compound  space group  method  remark  result
ZnAu₆V  P4/mmm  r²SCAN  -  cell volume V (Z = 1) 135.2 Å³
PtBa₂  Pnma  LDA  -  cell volume V (12 atoms) 481.0 Å³; volume per atom 40.08 Å³
NbSe₂H  R3m  rVV10  -  cell volume V (hexagonal axes, 12 atoms) 209.1 Å³; volume per atom 17.42 Å³
Ag5SbO4S  P4/nmm  r²SCAN  -  cell volume V (22 atoms) 373.4 Å³
Pd₂KSb₂  C2/m  r²SCAN+rVV10  -  cell volume V 243.7 Å³; number of formula units Z 2; volume per atom 24.37 Å³
WO3  P6/m  r²SCAN+U  -  cell volume V 343.2 Å³; number of atoms in the cell 24
Ni₄SmSb  Cmmm  r²SCAN  -  cell volume V (Z = 2) 182.8 Å³
NiZnGa  P42/mmc  r²SCAN  -  cell volume V 88.44 Å³; number of atoms in the cell 6; volume per atom 14.74 Å³
3R-NbSe₂  -  r²SCAN+rVV10  -  cell volume V (hexagonal axes) 202.4 Å³; number of formula units Z 3
SbAsV₂O₈  P1  PET-OMat-S (machine-learned potential)  -  cell volume V (12 atoms) 150.4 Å³
Ni₄Co₃W  I4/mmm  r²SCAN  -  cell volume V (Z = 2) 178.9 Å³
AgSbSn  I4mm  HSE06  doubtful: it relaxed to a cell whose proportions differ from the given one's by over 8%  cell volume V (Z = 2) 144.3 Å³; volume per atom 24.05 Å³
Hg₂SeTe  P3m1  Stillinger-Weber (force field)  -  cell volume V 123.3 Å³; number of formula units Z 1; volume per atom 30.84 Å³
HgAuCs  P2₁3  r²SCAN  -  cell volume V (12 atoms) 448.7 Å³
Al₂SrSi₂  P3̄m1  AM05  -  cell volume V 110.6 Å³; number of formula units Z 1
PtTa₃N  Pm3̄m  SevenNet-0 (machine-learned potential)  -  cell volume V (Z = 1) 75.39 Å³
PtBaLi  P4/nmm  r²SCAN  -  cell volume V 147.9 Å³; number of formula units Z 2; volume per atom 24.65 Å³
TaNi2Be  Fm-3m  r²SCAN+rVV10  -  cell volume V 188.8 Å³; number of formula units Z 4
SnZnBr₆  R3̄  PET-MAD-S 1.6+D3(BJ) (machine-learned potential)  -  cell volume V (hexagonal axes) 650.8 Å³; number of formula units Z 3
Ca4AlSn3  Pmm2  r²SCAN  -  cell volume V (8 atoms) 239.1 Å³; volume per atom 29.89 Å³
Pb₅S₄Se  R3̄m  vdW-DF-cx  -  cell volume V (hexagonal axes) 791.3 Å³; number of atoms in the cell 30
TiSr₃O₅  Pmmn  r²SCAN  -  cell volume V 265.1 Å³; number of atoms in the cell 18
CdHgSSe  Pmm2  revPBE  -  cell volume V 117.5 Å³; number of formula units Z 1
Lu₂MgC₂  P3̄m1  GGA-PBE  -  cell volume V 76.62 Å³; number of atoms in the cell 5
V₃Ti  P4/nmm  HSE06  -  cell volume V (Z = 2) 112.9 Å³; volume per atom 14.12 Å³
Ir2CoNiSi4  Pm  MACE-MPA-0 (machine-learned potential)  -  cell volume V (Z = 1) 106.8 Å³
AlCd₂Cu  Pm  GGA-PBEsol  -  cell volume V (Z = 2) 140.6 Å³
Ti₃SrPb₂O₉  Amm2  GGA-PBEsol  -  cell volume V 364.8 Å³; number of formula units Z 2; volume per atom 12.16 Å³
MoRuN₂  P3̄m1  GGA-PBE  -  cell volume V 39.85 Å³; number of atoms in the cell 4
W₃Eu₂O₁₂  C2/c  BLYP  -  cell volume V (68 atoms) 1038 Å³
PbInTe  C2/m  rVV10  -  cell volume V (12 atoms) 473.6 Å³
URhTlSe₃  Cmcm  r²SCAN+rVV10  -  cell volume V (24 atoms) 589.4 Å³